Q: What does r2SCAN meta-GGA give for hcp Ag (absolute temperature 300 K)?
A: The median free path (heat carriers) is 4.9 nm, the median speed (heat carriers) is 1.7 km/s and the median lifetime (heat carriers) is 2.4 ps.

Q: What does r2SCAN meta-GGA give for RuAsP in P2/m, monoclinic (absolute temperature 300 K)?
A: The median free path (heat carriers) is 69 nm, the median speed (heat carriers) is 3.5 km/s and the median lifetime (heat carriers) is 18 ps.

Q: What does r²SCAN+rVV10 give for BiGaAlSe4 in P4/nnc, tetragonal (absolute temperature 300 K)?
A: The median free path (heat carriers) is 77 nm, the median speed (heat carriers) is 1.7 km/s and the median lifetime (heat carriers) is 47 ps.

Q: What does r²SCAN+U give for MnCrO4 in Cmcm (at 600 K)?
A: The median free path (heat carriers) is 10 nm, the median speed (heat carriers) is 3.0 km/s and the median lifetime (heat carriers) is 3.3 ps.

Task: estimate the r2SCAN meta-GGA result for CaWO4 in P2/c, monoclinic (absolute temperature 600 K).
Answer: median free path (heat carriers) 2.6 nm, median speed (heat carriers) 2.6 km/s and median lifetime (heat carriers) 1.2 ps

Task: estimate the r2SCAN meta-GGA result for Gd2Ti4O11 in C2/c, monoclinic (absolute temperature 600 K).
Answer: median free path (heat carriers) 12 nm, median speed (heat carriers) 3.0 km/s and median lifetime (heat carriers) 4.0 ps

Task: estimate the r²SCAN+U result for MnTi(PO4)2 in P21/m, monoclinic (absolute temperature 600 K).
Answer: median free path (heat carriers) 13 nm, median speed (heat carriers) 3.2 km/s and median lifetime (heat carriers) 4.0 ps

Q: What does r2SCAN meta-GGA give for Zn3BeSe4 in I-42m (at 600 K)?
A: The median free path (heat carriers) is 73 nm, the median speed (heat carriers) is 2.3 km/s and the median lifetime (heat carriers) is 25 ps.

Q: What does r2SCAN meta-GGA give for Zn2SiO4 in I-42m, tetragonal (absolute temperature 300 K)?
A: The median free path (heat carriers) is 120 nm, the median speed (heat carriers) is 3.2 km/s and the median lifetime (heat carriers) is 34 ps.

Task: estimate the r²SCAN+rVV10 result for SrGaAs in Pnma, orthorhombic (absolute temperature 300 K).
Answer: median free path (heat carriers) 19 nm, median speed (heat carriers) 2.1 km/s and median lifetime (heat carriers) 8.4 ps

Q: What does r²SCAN+rVV10 give for Rb2ZrAs2S6 in P-3, trigonal (absolute temperature 300 K)?
A: The median free path (heat carriers) is 8.1 nm, the median speed (heat carriers) is 1.8 km/s and the median lifetime (heat carriers) is 4.4 ps.

Q: What does r²SCAN+rVV10 give for MgHg2Te3 in Cmc21, orthorhombic (absolute temperature 300 K)?
A: The median free path (heat carriers) is 16 nm, the median speed (heat carriers) is 1.2 km/s and the median lifetime (heat carriers) is 8.9 ps.

Q: What does r²SCAN+U give for UVO5 in Pbcm, orthorhombic (absolute temperature 300 K)?
A: The median free path (heat carriers) is 28 nm, the median speed (heat carriers) is 2.9 km/s and the median lifetime (heat carriers) is 6.1 ps.

Task: estimate the r²SCAN+U result for SrFeTeO6 in C2, monoclinic (absolute temperature 300 K).
Answer: median free path (heat carriers) 25 nm, median speed (heat carriers) 2.9 km/s and median lifetime (heat carriers) 8.7 ps

Task: estimate the r2SCAN meta-GGA result for PrGaO3 in Pnma, orthorhombic (absolute temperature 300 K).
Answer: median free path (heat carriers) 44 nm, median speed (heat carriers) 3.0 km/s and median lifetime (heat carriers) 13 ps

Q: What does r2SCAN meta-GGA give for moganite (SiO2) in C2/c, monoclinic (absolute temperature 300 K)?
A: The median free path (heat carriers) is 8.7 nm, the median speed (heat carriers) is 3.4 km/s and the median lifetime (heat carriers) is 2.9 ps.